Simulation summary

Calculations on AuLaPt4 (F-43m, No. 216) with r2SCAN yield a L* of 76, an a* coordinate in CIELAB color space of -2, a CIELAB b* (+ yellow, − blue) of -6 and a chroma C* of 6. With r2SCAN, we obtain for CaPd4 (Imma, No. 74) a V_zz(Ca) of 0.53 ×10²¹ V/m², a η_Q(Ca) of 0.37, a Ca quadrupolar coupling magnitude of 0.519 MHz and a highest pure quadrupole resonance frequency of calcium of 0.110 MHz.